DFT results

* Na5AuSe12 (space group P21): r2SCAN+rVV10 shifted to the HSE06 gap static refractive index n(0) 2.80, clamped-ion dielectric permittivity ε(∞) 7.83, refractive index at a wavelength of 589 nm 2.69, optical anisotropy Δn in the long-wavelength limit 0.163, Δn(589 nm) 0.851, threshold energy for direct absorption of 1 per micrometer 1.64 eV
* spinel Cu2GeO4 (space group I41/amd): r2SCAN meta-GGA coefficient of thermal expansion (CTE) in the a direction at room temperature 1.7 ppm/°C, linear thermal expansion coefficient α_b at room temperature 1.7 ppm/°C, axial thermal expansivity α_c at room temperature 22.0 ppm/°C
* Li4Tl4Y5 (space group No. 87): r2SCAN meta-GGA average atomic basin volume of lithium from Bader analysis 4.2 Å3, average atomic basin volume of yttrium from Bader analysis 20.9 Å3, average atomic basin volume of thallium from Bader analysis 51.5 Å3
* BiIrS (space group P213): r2SCAN meta-GGA calculated minimum direct band gap 1.34 eV
* Ga30Si11Te59 glass: r2SCAN+rVV10 (remark: a learned potential made the glass) mean Born charge of Ga 2.30 e, mean Born charge of Si 1.46 e, mean Born charge of Te -1.44 e
* AlCo2Gd2 (space group No. 71): r2SCAN meta-GGA abs. cross section per particle volume (small sphere in water, 400–700 nm) 17 μm²/μm³, abs. cross section per particle volume (small sphere in water, 700–1350 nm) 5.3 μm²/μm³
* CrB-type manganese monoboride: r2SCAN meta-GGA density ρ 6.54 g/cm^3, energy above the lowest-energy combination of other phases 11 meV per atom, atomisation energy per atom 5.17 eV atom⁻¹, N(E_F) 0.31 per eV per atom; vs lab value: MnB (Pnma): density 6.2 g/cm³ (288 K)
* Ca2O6SmTa (space group No. 7): r2SCAN meta-GGA (remark: 4f levels left out) energy above the convex hull 0.0 meV per atom, density ρ 6.36 g/cm^3, formation energy per atom including spin-orbit coupling -3.433 eV atom⁻¹
* InLaZn3 (space group No. 67): r2SCAN+rVV10 shear modulus 42 GPa, E 106 GPa
* orthorhombic SiB3 (110) on top of 6H SiC (10-10): r2SCAN+rVV10 with HSE06 band edges band offset VBM(SiB3) − VBM(SiC) 0.06 eV, band offset CBM(SiB3) − CBM(SiC) -0.67 eV
* Pb2(C2O4)Cl2 (space group C2/m), holes: r2SCAN + SOC S (900 K, doping 1e+18 cm⁻³) 825 uV/K, S (900 K, doping 1e+19 cm⁻³) 627 uV/K, S (900 K, doping 1e+20 cm⁻³) 428 uV/K, S (900 K, doping 1e+21 cm⁻³) 230 uV/K
* Br4Cl2Np (space group No. 2): r2SCAN+rVV10 average volume per atom 31.8 Å³ per atom
* RbPbGaF6 (space group P312): r2SCAN meta-GGA EFG V_zz (Ga) 0.74 ×10²¹ V/m², (V_xx − V_yy)/V_zz at the Ga site 0.00, Ga quadrupolar coupling constant C_Q (absolute value) 3.04 MHz, highest zero-field quadrupole resonance frequency of the Ga nuclei 1.52 MHz, EFG V_zz (F) 8.07 ×10²¹ V/m², (V_xx − V_yy)/V_zz at the F site 0.41
* hexagonal YSF (0001) on top of orthorhombic BiCuS2 (100): r2SCAN+rVV10 with HSE06 band edges band offset VBM(YSF) − VBM(BiCuS2) -1.01 eV, band offset CBM(YSF) − CBM(BiCuS2) 1.32 eV
* Ge2IrMg3Sc3 (space group No. 189): r2SCAN meta-GGA ΔE_f -0.70 eV atom⁻¹
* (10-11) D019 Co3W surface, terminated by WCo over 2 Co: r2SCAN meta-GGA atom-projected moment m of the Co atoms closest to the surface 1.57 Bohr magnetons